r²SCAN run on C3 Ca3 Se1 (space group P3m1, #156) finished: cell volume V (Z = 1) = 145.0 Å³
rev-vdW-DF2 run on TaMoSSe3 (space group P3m1) finished: cell volume V (Z = 1) = 121.9 Å³, volume per atom = 20.32 Å³
SevenNet-l3i5+D3(BJ) (machine-learned potential) run on Cl1 Mg2 P1 (space group R3m, #160) finished: cell volume V (hexagonal axes) = 286.5 Å³, number of atoms in the cell = 12
EAM (force field) run on Ag1 Al3 Cu1 (space group P3m1, #156) finished: cell volume V = 257.9 Å³, number of formula units Z = 3
PBEsol run on Al2 Ga1 N3 (space group P3m1, #156) finished: cell volume V (6 atoms) = 64.66 Å³
EAM (force field) run on Mo4Cu (space group P-1) finished: cell volume V (5 atoms) = 76.36 Å³
r²SCAN run on Al3 F12 Pd1 (space group P1̄, #2) finished: cell volume V = 176.6 Å³, number of formula units Z = 1, volume per atom = 11.04 Å³
MACE-MPA-0+D3(BJ) (machine-learned potential) run on Bi1 I4 Li1 (space group C2/m, #12) finished: cell volume V (12 atoms) = 439.0 Å³, volume per atom = 36.59 Å³
r²SCAN run on Be1 Cd2 Mg3 S8 Zn2 (space group Cmm2, #35) finished: cell volume V = 680.7 Å³, number of formula units Z = 2
r2SCAN+SOC run on B2Al4AsSb5 (space group P3m1) finished: cell volume V (12 atoms) = 295.2 Å³
r²SCAN run on KVBrCl5 (space group Imm2) finished: cell volume V (Z = 2) = 470.5 Å³, volume per atom = 29.40 Å³
r2SCAN+rVV10 run on F1 Hg2 I1 (space group P4̄2₁m, #113) finished: cell volume V (8 atoms) = 227.1 Å³